Simulation summary

compound & symmetry & functional & unit-cell volume [Å³] & number of atoms in the cell \\
\hline
Hf3TiC4 & Pm-3m & MS-PBEl & 95.54 & 8 \\